According to r2SCAN meta-GGA, monoclinic Ti₂Ni₃Li₄O₉ in #12 (remark: the magnetic order is undecided) has a total magnetic moment of 6.00 μB/formula unit. At the r²SCAN+U level, weberite-type AlNiAg₂F₇ shows a total magnetic moment of 0.00 μB/formula unit.